First-principles data

Crystal; Symmetry; System; Functional; Formation energy at the VBM for charge state +1 [eV]; Formation energy at the VBM for charge state 0 [eV]; Formation energy at the VBM for charge state -1 [eV]; Formation energy at the VBM for charge state -2 [eV]
Ba8Al10O5(BO3)12; P-1; O self-interstitial, at the defect's most favorable μ limit; r2SCAN with HSE06 band edges; 1.47; 2.40; 4.97; 8.24